Computed values

| formula | space group | method | highest polar longitudinal optical phonon frequency [cm⁻¹] |
|---|---|---|---|
| Y<sub>2</sub>GeWO<sub>8</sub> | I-4 | r²SCAN | 877 |
| Cu<sub>3</sub>TaSe<sub>3</sub>S | R3m | r²SCAN | 411 |
| AgPSe<sub>2</sub> | P2<sub>1</sub>2<sub>1</sub>2<sub>1</sub> | r²SCAN and r²SCAN+rVV10 | 382 |
| ordered Mg<sub>0.5</sub>Cd<sub>0.5</sub>O | R-3m | r²SCAN | 599 |
| Rb<sub>2</sub>CuVS<sub>4</sub> | Fddd | r²SCAN and r²SCAN+rVV10 | 498 |
| RbZn(HSeO<sub>3</sub>)<sub>2</sub>Br | P2/c | r²SCAN | 3188 |
| Tl<sub>2</sub>Au<sub>2</sub>P<sub>2</sub>Se<sub>6</sub> | C2/m | r²SCAN and r²SCAN+rVV10 | 468 |
| Ca<sub>6</sub>CoN<sub>5</sub> | P6<sub>3</sub>/mcm | r²SCAN and HSE06 | 714 |
| MgCr<sub>2</sub>F<sub>12</sub> | P-1 | r²SCAN+U+rVV10 and HSE06 | 811 |
| BaGeN<sub>2</sub> | Cmce | r²SCAN | 880 |